Computed values

Cu$_{2}$HgGeSe$_{2}$S$_{2}$ (No. 5) / HSE06 + spin-orbit coupling / hole mass in the heaviest direction: 1.7 m_e / hole density of states mass: 0.65 m_e / effective density of valence states at 300 K: 1.3e+19 per cm³
Ti$_{2}$S$_{3}$ (No. 12) / HSE06 / hole mass in the heaviest direction: 9.3 m_e / hole density of states mass: 2.6 m_e / effective density of valence states at 300 K: 1e+20 per cm³